Simulation summary

ScAsS4 in P-1 by rev-vdW-DF2 → volume of the unit cell (Z = 2) 269.1 Å³
O3 Sb2 in P-3m1 by DFT (PBE) → volume of the unit cell (Z = 4) 506.8 Å³
P1 Re1 Zr1 in P-62m by r2SCAN meta-GGA → volume of the unit cell (9 atoms) 139.7 Å³
Mg2 Rh4 Sn1 Ti1 in P4/mmm by r2SCAN meta-GGA → volume of the unit cell 119.9 Å³, number of formula units Z 1
epsilon-Cu3Sn in Pmmn by r2SCAN+rVV10 → volume of the unit cell 111.3 Å³, number of atoms in the cell 8
Bi2 In2 Sn1 in C2/m by r2SCAN+rVV10 → volume of the unit cell 582.4 Å³, number of atoms in the cell 20, volume per atom 29.12 Å³
As2 Pb1 Si1 in I-42d by r2SCAN meta-GGA → volume of the unit cell 403.1 Å³, number of formula units Z 4, volume per atom 25.19 Å³
Br1 I1 Na4 O1 in I4mm by r2SCAN meta-GGA → volume of the unit cell (Z = 2) 321.3 Å³, volume per atom 22.95 Å³